Simulation summary

## PtFe2 intermetallic (Fm-3m)
LDA results
volume of the conventional unit cell: 183.1 Å³
number of formula units Z: 4

## RbKNa2Br4 (P2/m)
r2SCAN+rVV10 results
unit cell volume: 249.8 Å³
number of formula units Z: 1

## β-AgI (P63mc)
GGA-PBEsol results
volume of the conventional unit cell (Z = 2): 134.0 Å³

## NbVP (niobium vanadium phosphide) (P-62m)
r²SCAN results
volume of the conventional unit cell (Z = 3): 124.9 Å³
volume per atom: 13.88 Å³

## Li2CoO2F (P-3m1)
r2SCAN+U results
volume of the conventional unit cell: 95.28 Å³
number of formula units Z: 2
volume per atom: 7.940 Å³

## YNiRh4 (Cmmm)
SevenNet-l3i5 (machine-learned potential) results
unit cell volume (Z = 2): 199.5 Å³

## LiAg2TlSe2 (lithium silver thallium selenide) (P-3m1)
TPSSh results
volume of the unit cell: 136.9 Å³
number of atoms in the cell: 6

## shandite-type Ni3S2Tl2
PET-OMAD-S (machine-learned potential) results
volume of the conventional unit cell (hexagonal axes, 21 atoms): 348.2 Å³

## rhombohedral lanthanum aluminium oxide
r²SCAN results
cell volume V (hexagonal axes): 326.4 Å³
number of formula units Z: 6

## AsF4K (C2)
GGA-PBEsol results
unit cell volume (Z = 2): 208.0 Å³

## TaV2N3 (tantalum vanadium nitride) (P-6m2)
LDA results
volume of the unit cell (Z = 1): 53.92 Å³

## CuCdBr4 (P21/c)
r2SCAN+U+rVV10 results
volume of the unit cell (12 atoms): 317.9 Å³

## CSiTaW (R3m)
GGA-PBEsol results
unit cell volume (hexagonal axes, 12 atoms): 159.9 Å³

## In5Bi3 intermetallic (I4/mcm)
r2SCAN+rVV10 results
cell volume V (Z = 4): 901.4 Å³

## CuPt-ordered Ga0.5Al0.5As (R3m)
GGA-PBE results
cell volume V (hexagonal axes): 285.5 Å³
number of atoms in the cell: 12
volume per atom: 23.79 Å³

## BeZn2CdSe4 (beryllium zinc cadmium selenide) (P-42m)
r2SCAN+D4 results
cell volume V (8 atoms): 179.0 Å³
volume per atom: 22.37 Å³

## Cs2K2PdTe2Cl2 (Pbam)
r2SCAN+rVV10 results
cell volume: 592.0 Å³
number of atoms in the cell: 18

## VTiGe2 (P-6m2)
LDA results
cell volume V (Z = 1): 57.82 Å³

## chromium gallium carbide MAX phase
PET-MAD-S 1.6 (machine-learned potential) results
volume of the unit cell (Z = 2): 86.84 Å³

## GaSb (gallium(III) antimonide)
LDA results
unit-cell volume (8 atoms): 222.4 Å³

## Ag2CdGeS3Se (Cm)
GGA-PBEsol results
volume of the conventional unit cell: 368.7 Å³
number of atoms in the cell: 16

## Pr2Zr3O8Br2 (Pbcn)
r²SCAN results
unit cell volume: 1021 Å³
number of formula units Z: 4

## PbZn2Se3 (lead zinc selenide) (Immm)
GGA-PBEsol results
cell volume: 260.1 Å³
number of atoms in the cell: 12

## NaCrSe2 (R-3m)
r²SCAN results
conventional cell volume (hexagonal axes, 12 atoms): 248.6 Å³